{"compound": "ScPb2SbO6", "space_group": "R3", "method": "r2SCAN meta-GGA", "volume of the unit cell (hexagonal axes, Z = 3) [Å³]": 515.1}
{"compound": "TiHfSb", "space_group": "I4/mmm", "method": "HSE03", "cell volume [Å³]": 247.6, "number of formula units Z": 4}
{"compound": "ScRuNiZn", "space_group": "Pmmm", "method": "PET-OMat-S (machine-learned potential)", "unit cell volume [Å³]": 57.52, "number of atoms in the cell": 4, "volume per atom [Å³]": 14.38}
{"compound": "BiSAt", "space_group": "P21/m", "method": "HSE03", "unit cell volume [Å³]": 238.1, "number of atoms in the cell": 6}
{"compound": "CsMg3ZnPAs2", "space_group": "Pmm2", "method": "HSE06 hybrid DFT", "cell volume V [Å³]": 203.6, "number of atoms in the cell": 8, "volume per atom [Å³]": 25.45}
{"compound": "AlPH4Cl4", "space_group": "Pnma", "method": "r2SCAN+rVV10", "volume of the conventional unit cell (40 atoms) [Å³]": 752.4}
{"compound": "PbSiC2", "space_group": "P3m1", "method": "DFT (PBE)", "unit cell volume [Å³]": 173.2, "number of formula units Z": 3, "volume per atom [Å³]": 14.44}
{"compound": "LaRhPtIn2", "space_group": "P4/nmm", "method": "r2SCAN meta-GGA", "unit cell volume (10 atoms) [Å³]": 224.4}
{"compound": "PdNi3Ge4", "space_group": "Pm", "method": "DFT-LDA", "unit-cell volume [Å³]": 108.3, "number of atoms in the cell": 8, "volume per atom [Å³]": 13.53}
{"compound": "SnInCu2Au2", "space_group": "I4mm", "method": "DFT (PBEsol)", "cell volume V (12 atoms) [Å³]": 211.1}
{"compound": "Cu2Na4SbP", "space_group": "Amm2", "method": "r2SCAN meta-GGA", "unit cell volume [Å³]": 350.7, "number of formula units Z": 2}
{"compound": "AlGaLi2O4", "space_group": "C2221", "method": "SevenNet-0+D3(BJ) (machine-learned potential)", "unit cell volume [Å³]": 348.9, "number of formula units Z": 4, "volume per atom [Å³]": 10.90}
{"compound": "BePd3Ca2", "space_group": "R-3m", "method": "r2SCAN meta-GGA", "unit cell volume (hexagonal axes) [Å³]": 315.0, "number of atoms in the cell": 18, "volume per atom [Å³]": 17.50}
{"compound": "2H-WTe2", "space_group": "P63/mmc", "method": "rVV10", "unit cell volume [Å³]": 159.8, "number of formula units Z": 2}
{"compound": "RhMnTe4", "space_group": "P2/m", "method": "r2SCAN meta-GGA", "unit cell volume [Å³]": 152.9, "number of formula units Z": 1}
{"compound": "GaCdLa2", "space_group": "Amm2", "method": "DFT (PBE)", "cell volume V (8 atoms) [Å³]": 232.0}